Simulation summary

At the r2SCAN+rVV10 level, YLiTe₂ (P3̄m1, no. 164) shows a unit cell volume of 113.9 Å³ and a number of formula units Z of 1.